DFT results

We ran HSE06 hybrid DFT on Co2O3F (Cmce) and found that its largest sphere-integrated Co moment magnitude is 2.97 μB, its largest sphere-integrated O moment magnitude is 0.15 μB and its largest sphere-integrated F moment magnitude is 0.15 μB.
We ran HSE06 hybrid DFT on Hg2NiTeO6 (R-3) and found that its largest sphere-integrated Ni moment magnitude is 1.74 μB.
We ran HSE06 hybrid DFT on Co2PaO4 (Imma) and found that its largest sphere-integrated Co moment magnitude is 2.59 μB.
We ran HSE06 hybrid DFT on Sr3CuFe2O9 (P-3m1) and found that its largest sphere-integrated Fe moment magnitude is 3.34 μB, its largest sphere-integrated Cu moment magnitude is 0.82 μB and its largest sphere-integrated O moment magnitude is 0.12 μB.